| Crystal | Space group | Functional | Remark | Result |
|---|---|---|---|---|
| Ti | Im-3m | GFN1-xTB (tight binding) | - | unit cell volume 35.47 Å³; number of atoms in the cell 2 |
| HoTeI | Pmmn | r²SCAN+rVV10 | - | cell volume 224.1 Å³; number of atoms in the cell 6 |
| monoclinic ordered In0.75Al0.25P0.75As0.25 | Cm, #8 | SevenNet-l3i5 (machine-learned potential) | - | unit cell volume 410.5 Å³; number of atoms in the cell 16 |
| tetragonal ZnIn2SnSb4 | I-4, #82 | r²SCAN+rVV10 | - | unit cell volume (80 atoms) 2628 Å³ |
| tetragonal BeHgGe2As4 | I-42m, #121 | r²SCAN | - | unit cell volume 357.3 Å³; number of formula units Z 2 |
| ZnIn2Te2Se2 | P1 | r²SCAN+rVV10 | - | cell volume V 210.7 Å³; number of atoms in the cell 7 |
| orthorhombic Li2HOI | Pnma, #62 | GGA-PBE | - | cell volume 392.9 Å³; number of formula units Z 4 |
| orthorhombic ZrVZn | Imm2, #44 | r²SCAN | - | unit-cell volume (48 atoms) 803.5 Å³ |
| Cr3Ni | Cmmm | SevenNet-0 (machine-learned potential) | doubtful: it relaxed to a cell whose proportions differ from the given one's by over 8% | unit cell volume (Z = 2) 91.36 Å³ |
| Ta4RuCo4Ni | P4/mmm | PET-OMat-S (machine-learned potential) | - | unit cell volume (10 atoms) 140.2 Å³ |
| orthorhombic Sc2ZrCu | Cmcm, #63 | r²SCAN | - | volume of the conventional unit cell (Z = 4) 331.7 Å³; volume per atom 20.73 Å³ |
| orthorhombic Ca2SnTe3 | Immm, #71 | PBE0 | - | unit cell volume 391.6 Å³; number of atoms in the cell 12; volume per atom 32.63 Å³ |
| rhombohedral calcium fluosilicate (CaSiF6) | R-3, #148 | r²SCAN0 | - | unit cell volume (hexagonal axes) 322.1 Å³; number of atoms in the cell 24; volume per atom 13.42 Å³ |
| monoclinic LaHTeSe | Pm, #6 | LDA | - | unit cell volume (Z = 2) 203.3 Å³ |
| tetragonal Hf2Nb2CN3 | P4mm, #99 | r²SCAN | - | conventional cell volume (8 atoms) 91.13 Å³ |
| tetragonal pentatitanium trisilicide (Ti5Si3) | I4/mcm, #140 | r²SCAN | - | volume of the conventional unit cell (Z = 4) 491.8 Å³ |